DFT results

We ran SOGGA on YCo3Ni2 (P6/mmm, #191) (spins up-up-down) and found that its magnetic moment per atom is 0.00 μB/atom.
When NaFeCrF6 (P321, #150) is calculated with r2SCAN+U, the saturation magnetisation μ_0M_s is 0.52 T.
We ran r2SCAN on CdB2SiO6 (R-3) (on the lattice of CdB2GeO6) and found that its theoretical band gap is 4.33 eV.
When OsGa2 (Fddd, #70) is calculated with r2SCAN, the VB1–VB2 splitting is 0.36 eV.